According to r2SCAN+U, Sr₄FeSnO₈ [P4/mmm, No. 123] has a local magnetic moment on Fe of 3.49 μ_B.